Computed values

HSE gives a (001)-oriented surface of V2MgCu2O8 [P21/c] (O-terminated, with Mg beneath, from the bulk band edges) a surface ionization energy of 7.7 eV.

r2SCAN+U predicts that Co2LiRb3F9 [P-1] has an energy above hull of 30 meV/atom and a density of 4.47 g/cm³.

GGA-PBEsol predicts that manganese (Mn) [R-3m] (at 10 GPa) (remark: without LO-TO splitting) has a top optical phonon of 315 cm-1.

r²SCAN gives GaZnTiHf [I-4m2] an electrons per atom (filled shells, Hf 5d) of 3.4, a band centre from the Fermi level (filled shells, Hf 5d) of -2.12 eV, an electrons per atom (filled shells, Ti 3d) of 3.0, a band centre from the Fermi level (filled shells, Ti 3d) of -1.46 eV, an electrons per atom (filled shells, Zn 3d) of 9.9 and a band centre from the Fermi level (filled shells, Zn 3d) of -7.42 eV.

HSE predicts that WZ aluminum arsenide has a calculated band gap of 2.4 eV. When AlAs (zincblende, F-43m) is measured, the band gap is 2.15 eV (300 K, indirect, excitonic gap, photoluminescence).

r²SCAN predicts that Co4MgY [F-43m] has a net moment of 0.9 μB/atom.

GGA-PBEsol predicts that gallium niobate (GaNbO4) [F-43m] has a lowest optical phonon at the zone centre (negative if imaginary) of 24.24 cm⁻¹, a mean electronic relative permittivity of 2.443, a long-wavelength refractive index (mean over directions) of 1.563 and a birefringence (extraordinary less ordinary index) of 0.000.

r²SCAN gives the largely disordered Ti3Pt/a-HfO2 interface, with 4.5 O/nm² at the interface (remark: a learned potential made the glass) a work function of the parted electrode of 3.797 eV.

r2SCAN's bands fitted to HSE06's (with spin-orbit coupling) predicts that spinel CdLu2Se4 has a band gap of the bands used, in HSE06 with spin-orbit coupling of 1.34 eV.

r²SCAN predicts that Al2ZnPtLa [P4/nmm] has a unscreened plasma energy of free electrons of 4.44 eV, a least unscreened plasma energy over polarisations of 3.09 eV, a lowest plasmon of 13.86 eV, a plasmonic quality −ε1/ε2 at 633 nm of 0.35, a sunlight absorbed by an opaque piece of 38 % and a daylight through a 10 nm film of 29 %.

HSE gives InCu3CaS4 [Ama2] a calculated band gap of 1.8 eV.

r²SCAN gives Ni2Y2Si [C2/c] a states at the Fermi level of 0.61 per eV per atom.

HSE06 with r2SCAN's spin-orbit shift gives In2Se3-oct on HfSeS a calculated lower sheet's gap of 1.411 eV and a calculated upper sheet's gap of 1.504 eV.

r2SCAN+rVV10 gives C2H2Cu3I2N3 [P2/c] a distance to the next valence band of 0.00 eV.

r2SCAN+rVV10 gives La2O2Te(103)/CaBr2(100) a work of separation of 0.343 J/m², a shortest distance across of 3.11 Å and an interface dipole of -1.41 eV.

HSE06+SOC gives conduction electrons in strontium trisulfide (SrS3) [Aea2] a highest power factor over relaxation time (300 K) of 11 ×10¹⁰ W/(m K² s), a highest power factor over relaxation time (600 K) of 27 ×10¹⁰ W/(m K² s) and a highest power factor over relaxation time (900 K) of 40 ×10¹⁰ W/(m K² s).